Computed values

- SrNi(SeO4)2 in #148: r2SCAN+U shifted to the HSE06 gap refractive index n (λ → ∞) 1.82, electronic contribution to the dielectric constant 3.30, real part of the complex refractive index at 589 nm 1.84, Δn (long-wavelength limit) 0.054, birefringence Δn at 589 nm 0.058, reciprocal dispersive power 47
- hexagonal Nb2AlC (0001)/orthorhombic Sb2Se3 (101) Schottky contact: r2SCAN+rVV10 with HSE06 band edges (remark: this method failed a lab check: a barrier's change between two metals on one substrate) E_c − E_F at the interface 0.895 eV, E_F − E_v at the interface 0.446 eV
- CaY2Ge4O12 in #67: r2SCAN centre of the most intense infrared absorption band 777 cm-1, maximum IR mode intensity 2357 km/mol, sum of infrared (IR) band intensities 13164 km/mol, highest polar longitudinal optical phonon frequency 890 cm-1
- Y4PSeS2 in #10: r2SCAN partial DOS of Y 4d states at E_F per eV and Y atom 0.61, partial DOS of P 3p states at E_F per eV and P atom 0.068, partial DOS of Se 4p states at E_F per eV and Se atom 0.075, partial DOS of S 3p states at E_F per eV and S atom 0.063